First-principles data

## ordered ZrFeCoGa<sub>0.5</sub>Al<sub>0.5</sub> in P-4m2
r²SCAN results
hull distance: 157 meV per atom
E<sub>coh</sub>: 4.87 eV/atom
Fermi-level density of states: 0.41 per eV per atom
Sommerfeld constant without mass enhancement: 3.84 mJ/(mol K²)
volumetric mass density: 7.40 g cm⁻³

## GaBa<sub>3</sub>Sb<sub>2</sub>O<sub>9</sub> in P-3m1
r²SCAN results
hull distance: 30 meV per atom
E<sub>coh</sub>: 4.98 eV/atom
Fermi-level density of states: 0.05 per eV per atom
Sommerfeld constant without mass enhancement: 1.8 mJ/(mol K²)
volumetric mass density: 6.98 g cm⁻³
energy of formation including the spin-orbit interaction: -2.333 eV/atom